DFT results

Crystal  Symmetry  Functional  Result
Zr3Pd4As4  I-42m  PET-OMAD-S (machine-learned potential)  unit cell volume (22 atoms) 434.1 Å³; volume per atom 19.73 Å³
NbV3O6  R32  r2SCAN+U  unit cell volume (hexagonal axes, 60 atoms) 647.4 Å³; volume per atom 10.79 Å³
La7Rh4Ir  Cm  DFT-r2SCAN  unit cell volume (24 atoms) 668.9 Å³
LaBiMoO6  Pcca  r2SCAN+U  unit cell volume (36 atoms) 524.9 Å³